Calculated properties

According to DFT-r2SCAN, BaCsBr3 in I4/mcm, tetragonal has an energy of formation of -2.41 eV/atom.

According to r2SCAN+rVV10, Ni(111) on N-ended Ta2N(11−21) (ε-Fe2N structure) (remark: this method failed its lab check) has a work of separation of 3.20 J/m², a work of adhesion (at most twice the metal's surface energy) of 3.20 J/m² and a contact angle of 73 degrees.

At the HSE06+D3(BJ) level, Sn2VSe6 in C2/m, monoclinic (under uniaxial strain of +1% in the [010] direction) (remark: doubtful: the k-mesh, or the interpolation on it, may be too coarse) shows a net moment of 0.13 μB/atom.

At the DFT-PBEsol level, MoYRa2O6 in Fm-3m, cubic (ε_biax = -0.75% in the (001) plane) (remark: without LO-TO splitting) shows a top optical phonon of 764 cm-1.